DFT results

YAG (yttrium aluminum garnet), sodium at the yttrium position (Na<sub>Y</sub>); the study of a defect in DD-RSH-CAM (with r2SCAN's lattice and size correction); defect's donor level by DD-RSH-CAM, below the conduction-band bottom: 6.48 eV; defect's acceptor level by DD-RSH-CAM, above the valence-band top: 2.54 eV; defect's deepest level by DD-RSH-CAM, from the nearer band edge: 2.83 eV